## filled skutterudite BaRu4Sb12
r²SCAN results
zero point swelling: 0.30 % of volume
volume at 300 K: 24.47 Å³/atom
density at 300 K: 7.99 g/cm³
static bulk modulus: 99 GPa
bulk modulus at 0 K: 98 GPa
bulk modulus at 300 K: 95 GPa